X2-yttrium orthosilicate
functional: r²SCAN
one-dimensional rms displacement of Y atoms at 298 K: 0.070 Å
one-dimensional rms displacement of Si atoms at 298 K: 0.064 Å
one-dimensional rms displacement of O atoms at 298 K: 0.088 Å